Zn3Cd2MgTe6 (space group Cm, monoclinic) | r2SCAN | hole mass (harmonic mean over directions) 0.270 m_e
C4H24Cl2N8NiO8S4 (space group P-1, triclinic) | rVV10 (remark: doubtful) | hole mass (harmonic mean over directions) 7.038 m_e
PdZrHfS6 (space group P1, triclinic), (010) biaxial strain, ε = +1% | HLE16 | hole mass (harmonic mean over directions) 0.905 m_e
Mo4SSe6Te (space group Cm) | GFN1-xTB (tight binding) (remark: doubtful: it relaxed to a cell whose proportions differ from the given one's by over 8%) | hole mass (harmonic mean over directions) 1.153 m_e
InHgRbF6 (space group P312, trigonal) | HISS+SOC (remark: doubtful) | hole mass (harmonic mean over directions) 7.263 m_e
YInSc2N4 (space group Cmmm, orthorhombic) | TM | hole mass (harmonic mean over directions) 0.449 m_e
CClSb (space group I4mm, tetragonal), external pressure of 1.5 GPa | MS0 | hole mass (harmonic mean over directions) 0.993 m_e
AgAlSiS4 (space group I-4) | PBEsol | hole mass (harmonic mean over directions) 1.334 m_e | shear modulus (Hill average) 19.74 GPa | Young's modulus (Hill average) 51.31 GPa | elastic constant C11 62.31 GPa | elastic constant C12 22.65 GPa